triclinic C$_{17}$H$_{14}$CoN$_2$O$_4$ (P-1) by r2SCAN+rVV10 → magnetic moment per formula unit 3.00 μB